alpha-W₂La₂O₉; hybrid DFT (HSE06); calculated band gap 4.51 eV
amorphous Ni-Co-P (25 at.% Co and 6 at.% P, balance Ni); DFT (r2SCAN) (remark: a learned potential made the glass; some cells are partly ordered); harmonic lattice specific heat C_V at 500 K 0.424 J g⁻¹ K⁻¹; harmonic lattice specific heat C_V at 600 K 0.428 J g⁻¹ K⁻¹
strontium calcium magnesium oxide (SrCaMg₃₀O₃₂) (P4/mmm, no. 123); DFT (r2SCAN); size of the Ca NMR quadrupolar coupling C_Q 0.823 MHz; highest ν_NQR(Ca) 0.176 MHz
Zr₅BN₄ (I4/m, no. 87); DFT (r2SCAN); interband ε_2 at 0.5 eV 59; interband ε_2 at 0.75 eV 30; interband ε_2 at 1 eV 13; interband ε_2 at 1.25 eV 8.4; interband ε_2 at 1.5 eV 5.6; interband ε_2 at 2 eV 4.8
Mn-Ir-Zn compound MnIrZn₄ (Immm, no. 71); PBEsol+DMFT (remark: not the ground state); largest paramagnetic-state d-shell local moment at long times 3.325 μB; maximum short-time (τ = 0) d-shell moment 3.476 μB
hafnium aluminum boride (Hf₃AlB₈) (P6/mmm, no. 191); DFT (r2SCAN); Hf 5d contribution to N(E_F) in states per eV per Hf atom 0.29; Al 3p contribution to N(E_F) in states per eV per Al atom 0.042; B 2p contribution to N(E_F) in states per eV per B atom 0.060
HfTi2PdN (P4/mmm); DFT (r2SCAN); heat of formation -1.09 eV per atom
Sc-Rh-Al compound Sc₂Rh₃Al (P4/mmm, no. 123); DFT (r2SCAN); interband ε_2 at 3 eV 8.2; interband ε_2 at 5 eV 15
CaMg2N2 (P-3m1), -2.25% uniaxial strain along [0001], other dimensions held; HSE06+BSE; index of refraction at 589 nm (excitons included) 2.508
Ba-Cu-Ga compound Ba₂CuGa (R3m, no. 160); r2SCAN+rVV10; heat of formation -0.24 eV per atom
Ba-Rh-Au-Sn compound Ba₂Rh₃AuSn₄ (P4̄m2, no. 115); DFT (r2SCAN); density of states at the Fermi level with spin-orbit coupling 0.63 per eV per atom
rubidium barium ruthenium oxide (Rb₃Ba₂RuO₆) (C2/m, no. 12); DFT (r2SCAN); energy above the convex hull 20 meV/atom; cohesive energy (E_coh) 4.34 eV per atom; crystal density 5.41 g/cc